Simulation summary

crystal & symmetry & functional & direction-averaged CLTE at 300 K [ppm/°C] & Grüneisen parameter at 300 K & Cp (300 K) [J/(mol K)] & entropy at 298.15 K [J/(mol K)] & observed \\
\hline
chalcopyrite AgAlS2 & I-42d & r2SCAN & 6.195 & 0.766 & 87.88 & 124.84 & - \\
tetragonal BeCdGe$_2$P$_4$ & I$\bar{4}$ & PET-OMAD-S (machine-learned potential) & 4.635 & 0.614 & 170.08 & 203.60 & - \\
Cr3Si-type Mo$_3$Al & - & r2SCAN & 5.822 & 1.675 & 91.28 & 100.68 & linear thermal expansion coefficient 7.7 10⁻⁶/K \\
chalcopyrite MgSiP2 & I-42d & PBEsol & 1.667 & 0.221 & 83.44 & 92.04 & - \\
cubic Nb$_6$PdPt & Pm$\bar{3}$ & PET-OMAD-S (machine-learned potential) & 7.410 & 1.767 & 194.40 & 296.24 & - \\
cubic Ti$_3$AlC & Pm$\bar{3}$m & PBEsol & 6.148 & 1.244 & 103.90 & 107.90 & - \\
antiperovskite Sc$_3$InC & - & PET-OMAD-S (machine-learned potential) & 7.564 & 1.137 & 109.90 & 133.05 & - \\
tetragonal Zr$_4$Si$_4$SeS$_3$ & I4mm & r2SCAN & 8.252 & 1.359 & 268.4 & 289.6 & - \\
CrB-type strontium monosilicide (SrSi) & Cmcm & PET-OMAD-S (machine-learned potential) & 16.63 & 1.461 & 47.90 & 68.10 & - \\
cubic WSi & P2$_1$3 & PBEsol & 6.303 & 1.818 & 45.36 & 55.60 & - \\
rock-salt AgBr & Fm-3m & LDA & 22.59 & 2.307 & 51.38 & 99.10 & linear thermal expansion coefficient 33.8 10⁻⁶/K (single crystal, 300 K), Grüneisen parameter 2.354 (rock salt, 298 K), heat capacity 52.38 J/(mol K) (298 K), standard entropy 107.1 J/(mol K) (bromargyrite, 298 K) \\
L12 TiZn$_3$ & Pm$\bar{3}$m & PBEsol & 13.85 & 1.710 & 98.36 & 133.92 & - \\